r2SCAN meta-GGA gives BaIn9Ir2 (P6/mmm) a u_rms of Ba along c at 298 K of 0.123 Å, a √⟨u_⊥c²⟩ of Ba at 298 K of 0.193 Å, a u_rms of Ir along c at 298 K of 0.088 Å, a √⟨u_⊥c²⟩ of Ir at 298 K of 0.072 Å, a u_rms of In along c at 298 K of 0.108 Å and a √⟨u_⊥c²⟩ of In at 298 K of 0.114 Å.

r2SCAN+U gives Na2Mn(SO4)2·2H2O (P21/c) a Na rms displacement from equilibrium along a, ⟨u_a²⟩^(1/2), at 298 K of 0.140 Å, an RMS atomic displacement (Na, b axis, 298 K) of 0.176 Å, a u_rms of Na along c at 298 K of 0.159 Å, a Mn rms displacement from equilibrium along a, ⟨u_a²⟩^(1/2), at 298 K of 0.109 Å, an RMS atomic displacement (Mn, b axis, 298 K) of 0.112 Å and a u_rms of Mn along c at 298 K of 0.105 Å.

r2SCAN meta-GGA gives ordered Sn0.875Ge0.125O2 (Immm) a Sn rms displacement from equilibrium along a, ⟨u_a²⟩^(1/2), at 298 K of 0.056 Å, an RMS atomic displacement (Sn, b axis, 298 K) of 0.057 Å, a u_rms of Sn along c at 298 K of 0.047 Å, a Ge rms displacement from equilibrium along a, ⟨u_a²⟩^(1/2), at 298 K of 0.062 Å, an RMS atomic displacement (Ge, b axis, 298 K) of 0.057 Å and a u_rms of Ge along c at 298 K of 0.049 Å.

r2SCAN+U gives CrO6PdSb (P42nm) a u_rms of Pd along c at 298 K of 0.043 Å, a √⟨u_⊥c²⟩ of Pd at 298 K of 0.048 Å, a u_rms of Cr along c at 298 K of 0.048 Å, a √⟨u_⊥c²⟩ of Cr at 298 K of 0.055 Å, a u_rms of Sb along c at 298 K of 0.045 Å and a √⟨u_⊥c²⟩ of Sb at 298 K of 0.051 Å.

r2SCAN meta-GGA gives LaO8V2Y (I-4m2) a u_rms of La along c at 298 K of 0.062 Å, a √⟨u_⊥c²⟩ of La at 298 K of 0.077 Å, a u_rms of Y along c at 298 K of 0.069 Å, a √⟨u_⊥c²⟩ of Y at 298 K of 0.079 Å, a u_rms of V along c at 298 K of 0.061 Å and a √⟨u_⊥c²⟩ of V at 298 K of 0.077 Å.

r2SCAN+U predicts that double perovskite Ca2FeOsO6 (P21/c) has a Ca rms displacement from equilibrium along a, ⟨u_a²⟩^(1/2), at 298 K of 0.081 Å, an RMS atomic displacement (Ca, b axis, 298 K) of 0.078 Å, a u_rms of Ca along c at 298 K of 0.082 Å, a Fe rms displacement from equilibrium along a, ⟨u_a²⟩^(1/2), at 298 K of 0.067 Å, an RMS atomic displacement (Fe, b axis, 298 K) of 0.066 Å and a u_rms of Fe along c at 298 K of 0.064 Å.

r2SCAN meta-GGA predicts that lanarkite-type lead oxymolybdate has an O rms displacement from equilibrium along a, ⟨u_a²⟩^(1/2), at 298 K of 0.145 Å, an RMS atomic displacement (O, b axis, 298 K) of 0.170 Å and a u_rms of O along c at 298 K of 0.163 Å.

r2SCAN meta-GGA predicts that Zn2CrN3 (Cmc21) has a N rms displacement from equilibrium along a, ⟨u_a²⟩^(1/2), at 298 K of 0.074 Å, an RMS atomic displacement (N, b axis, 298 K) of 0.074 Å and a u_rms of N along c at 298 K of 0.076 Å.

r2SCAN meta-GGA gives BaCu(TeO3)2 (C2/c) an RMS atomic displacement (Ba, b axis, 298 K) of 0.141 Å, a u_rms of Ba along c at 298 K of 0.110 Å, an RMS atomic displacement (Cu, b axis, 298 K) of 0.099 Å and a u_rms of Cu along c at 298 K of 0.117 Å.

r2SCAN meta-GGA gives LaOSe (Cmce) a La rms displacement from equilibrium along a, ⟨u_a²⟩^(1/2), at 298 K of 0.080 Å, an RMS atomic displacement (La, b axis, 298 K) of 0.074 Å, a u_rms of La along c at 298 K of 0.075 Å, an O rms displacement from equilibrium along a, ⟨u_a²⟩^(1/2), at 298 K of 0.096 Å, an RMS atomic displacement (O, b axis, 298 K) of 0.085 Å and a u_rms of O along c at 298 K of 0.085 Å.

r2SCAN meta-GGA predicts that α-YPS (P-1) has an O rms displacement from equilibrium along a, ⟨u_a²⟩^(1/2), at 298 K of 0.086 Å, an RMS atomic displacement (O, b axis, 298 K) of 0.083 Å and a u_rms of O along c at 298 K of 0.087 Å.

r2SCAN+rVV10 predicts that BaGeSe3 (Cmce) has a Se rms displacement from equilibrium along a, ⟨u_a²⟩^(1/2), at 298 K of 0.118 Å, an RMS atomic displacement (Se, b axis, 298 K) of 0.128 Å and a u_rms of Se along c at 298 K of 0.129 Å.